First-principles data

Task: estimate the SevenNet-0 (machine-learned potential) result for MgCdSn2P2As2 (space group P1).
Answer: shear modulus (Hill average) 16.67 GPa, Young's modulus (Hill average) 45.00 GPa, highest zone-centre vibration of the computed cell 319.1 cm⁻¹, energy of mixing from MgSnPAs and CdSnPAs in the Cc structure -3.556 meV/atom, Poisson's ratio (Hill average) 0.350 and longitudinal speed of sound in a polycrystal 4.016 km/s

Task: estimate the PET-MAD-S 1.6 (machine-learned potential) result for Ba₄N₂FCl (space group R3̄m).
Answer: shear modulus (Hill average) 24.78 GPa, Young's modulus (Hill average) 62.84 GPa, elastic constant C11 74.59 GPa, elastic constant C12 27.58 GPa, elastic constant C13 28.44 GPa and elastic constant C33 89.97 GPa